DFT results

formula & symmetry & method & result \\
\hline
LuCuOSe & P4/nmm & r²SCAN+rVV10 & conventional cell volume (Z = 2) 124.2 Å³ \\
Ta$_3$TiMn$_8$Ga$_4$ & Pm-3m & PET-OMat-S (machine-learned potential) & volume of the conventional unit cell (16 atoms) 212.4 Å³ \\
2H-PbI$_2$ & - & DFT (LDA) & cell volume V 117.4 Å³; number of formula units Z 1 \\
Pd$_4$SiGe$_3$ & R3 & DFT-PBE & cell volume (hexagonal axes) 379.1 Å³; number of formula units Z 3; volume per atom 15.79 Å³ \\
CuP$_{15}$ & P2$_1$/m & DFT-r2SCAN & unit cell volume 737.9 Å³; number of formula units Z 2; volume per atom 23.06 Å³ \\
ZrP$_2$ & Pnma & DFT-PBE & cell volume V (12 atoms) 201.7 Å³ \\
CsLi$_3$Mg$_3$Bi$_2$Se$_2$ & I-4m2 & r²SCAN+rVV10 & cell volume (Z = 2) 586.1 Å³ \\
InGaSSe & Pm & PBE+D3(BJ) & volume of the conventional unit cell 404.7 Å³; number of formula units Z 4; volume per atom 25.30 Å³ \\
YBiSnO$_6$ & P321 & r²SCAN+rVV10 & volume of the conventional unit cell 356.7 Å³; number of atoms in the cell 27; volume per atom 13.21 Å³ \\
Pt$_8$Ge$_3$Si$_5$ & Pm & SevenNet-l3i5 (machine-learned potential) & cell volume 256.9 Å³; number of formula units Z 1 \\
Mg$_2$NiSi & P6$_3$/mmc & DFT-r2SCAN & cell volume V (Z = 2) 124.6 Å³ \\
MgSiAs$_2$ & Pna2$_1$ & DFT-r2SCAN & cell volume 376.0 Å³; number of atoms in the cell 16; volume per atom 23.50 Å³ \\